Calculated properties

Task: estimate the r2SCAN with HSE06's shift result for amorphous indium tin silicon oxide (In₀.₄₅Sn₀.₃₄Si₀.₂₁O₁.₇₇₅) (remark: a learned potential made the glass).
Answer: calculated Tauc gap energy E_T 2.775 eV and refractive index at 633 nm 1.960

Q: What does r2SCAN with HSE06's shift give for amorphous silicon aluminum oxide (Si₀.₇₂Al₀.₂₈O₁.₈₆) (remark: a learned potential made the glass)?
A: The calculated Tauc gap energy E_T is 6.621 eV and the refractive index at 633 nm is 1.507.

Q: What does r2SCAN+rVV10 give for Ba₇SbSe₅ (space group Cmcm, orthorhombic)?
A: The 5p orbital population per Ba atom (occupied states) is 6.0, the centroid of the occupied Ba 5p PDOS (E_F = 0) is -14.33 eV, the 5s orbital population per Sb atom (occupied states) is 1.8, the centroid of the occupied Sb 5s PDOS (E_F = 0) is -8.49 eV, the 5p orbital population per Sb atom (occupied states) is 5.0 and the centroid of the occupied Sb 5p PDOS (E_F = 0) is -1.69 eV.

Task: estimate the PET-MAD-S 1.6 (machine-learned potential) result for Li₈PoTe₃ (space group Pm3̄m, cubic).
Answer: average volume per atom 23.4 Å^3/atom